Crystal & Symmetry & System & Theory & Result & observed \\
\hline
orthorhombic Sr2SiO4 & - & conduction-band electrons & r²SCAN + spin-orbit coupling & (PF/τ)_max (300 K) 2.8 ×10¹⁰ W/(m K² s); (PF/τ)_max (600 K) 7.6 ×10¹⁰ W/(m K² s); (PF/τ)_max (900 K) 14 ×10¹⁰ W/(m K² s) & - \\
PdSnS3 & C2/m & - & r²SCAN+rVV10 & effective electron mass in the b direction 0.32 m_0; electron effective mass at 6° from the normal to the ab plane 0.37 m_0; m_e* at 6° from a 1.4 m_0 & - \\
RbLi4NbO5 & P-1 & - & r2SCAN & energy above hull (E_hull) 0.0 meV atom⁻¹; E_coh per atom 4.93 eV atom⁻¹; density ρ 3.89 g cm⁻³ & - \\
2H-WSe2 & P6_3/mmc & (0001) in-plane biaxial strain of +0.75% & r²SCANh & computed electronic band gap 1.51 eV & WSe2 (P63/mmc): band gap = 1.2 eV (n-type) \\
Nb3SeBr7 & P3m1 & calculated at 300 K & r²SCAN+rVV10 & median phonon group velocity (heat-carrying modes, κ_max direction) 1.9 km s⁻¹; median lifetime of the phonons responsible for heat conduction along the easiest heat-flow direction 19 ps & - \\
ZnGaAlTeSe3 & P1 & conduction-band electrons & r²SCAN + spin-orbit coupling & thermoelectric power (TEP) at 300 K with doping of 1e+18 per cubic centimetre -402 μV K⁻¹; thermoelectric power (TEP) at 300 K with doping of 1e+19 per cubic centimetre -229 μV K⁻¹; thermoelectric power (TEP) at 300 K with doping of 1e+20 per cubic centimetre -100 μV K⁻¹; thermoelectric power (TEP) at 300 K with doping of 1e+21 per cubic centimetre -41 μV K⁻¹ & - \\
Fe3Al2Si4 & Cmcm & - & r²SCAN+D3 & E_f -0.30 eV atom⁻¹ & - \\
RaLuSi4N7 & P6_3mc & - & r²SCAN shifted to the HSE06 gap & refractive index n (λ → ∞) 2.16; electronic dielectric constant 4.67; index of refraction at 589 nm 2.20; Δn(λ → ∞) 0.007; birefringence (λ = 589 nm) 0.008; Abbe coefficient 38 & - \\
(100)-oriented CaSb3 surface & P-1 & - & r2SCAN & surface energy σ 0.31 J m⁻² & - \\
La3FeZn & C2/m & - & r2SCAN & computed electronic band gap 0.00 eV & - \\
La2Pt4AgGa3 & P-4m2 & - & r2SCAN & La 5d partial density of states at the Fermi level per eV per La atom 0.53; La 4f partial density of states at the Fermi level per eV per La atom 0.081; Pt 5d partial density of states at the Fermi level per eV per Pt atom 0.20; Ag 4d partial density of states at the Fermi level per eV per Ag atom 0.052; Ga 4s partial density of states at the Fermi level per eV per Ga atom 0.059; Ga 4p partial density of states at the Fermi level per eV per Ga atom 0.38 & - \\
ScFe2Si2 & Pbcm & - & PBEsol+DMFT at 600 K with a fixed double counting, paramagnetic & PM-state E_gap (DMFT) 0.0 eV; DFT+DMFT mass enhancement factor 2.57; γ_DMFT per f.u. 42.3 mJ/(mol K²); largest single-axis instantaneous local moment from dynamical mean-field theory 1.94 μ_B; maximum persistent local magnetic moment along one axis in the paramagnetic state (DMFT) 1.02 μ_B & - \\